DFT results

LiNbO3 (#12) was studied in PBEsol, where its volume of the conventional unit cell equals 239.4 Å³ and its number of atoms in the cell equals 20.

Cd4SSe3 (#31) was studied in PET-OMAD-S (machine-learned potential), where its volume of the conventional unit cell equals 436.2 Å³ and its number of formula units Z equals 2.

VMnP (#129) was studied in PBE, where its volume of the conventional unit cell equals 73.28 Å³, its number of formula units Z equals 2 and its volume per atom equals 12.21 Å³.

Within PET-OMAD-S (machine-learned potential), MgIrLiZn (#22) is found to have a volume of the conventional unit cell of 224.4 Å³ and a number of atoms in the cell of 16.

Na3LiMo2O6 (P-1) was studied in r2SCAN+U, where its volume of the conventional unit cell (12 atoms) equals 132.8 Å³.

CuAl2-type Mo2B was studied in PBEsol, where its volume of the conventional unit cell equals 143.1 Å³, its number of atoms in the cell equals 12 and its volume per atom equals 11.93 Å³.

InGa3PSbAs2 (Pmm2) was studied in vdW-DF3-opt1, where its volume of the conventional unit cell equals 199.6 Å³ and its number of formula units Z equals 1.

CuMnVSe4 (I222) was studied in r2SCAN+rVV10, where its volume of the conventional unit cell (14 atoms) equals 341.3 Å³.

Ca2MgAu (#123) was studied in PBEsol, where its volume of the conventional unit cell equals 105.7 Å³ and its number of atoms in the cell equals 4.

MgTiN2 (R-3m) was studied in HSE06, where its volume of the conventional unit cell (hexagonal axes, Z = 3) equals 116.0 Å³.

Within MACE-MPA-0 (machine-learned potential), Sr2ZnO2Br2 (#12) is found to have a volume of the conventional unit cell (Z = 2) of 313.4 Å³ and a volume per atom of 22.38 Å³.

Within r²SCAN, BaAu3GaS4 (P4/nmm) is found to have a volume of the conventional unit cell (Z = 2) of 469.4 Å³.

Sn2Pt2S6TeSe (#8) was studied in HSE06+D3(BJ), where its volume of the conventional unit cell equals 503.2 Å³, its number of formula units Z equals 2 and its volume per atom equals 20.97 Å³.

Within PBEsol, Sr2Mg6Zn3 (#189) is found to have a volume of the conventional unit cell (11 atoms) of 276.5 Å³.

Within PET-MAD-S 1.6 (machine-learned potential), W2CrMoO12 (#25) is found to have a volume of the conventional unit cell of 222.2 Å³ and a number of atoms in the cell of 16.

Within MACE-MPA-0 (machine-learned potential), La2CdZnP2O2 (P-4m2) is found to have a volume of the conventional unit cell of 152.0 Å³ and a number of formula units Z of 1.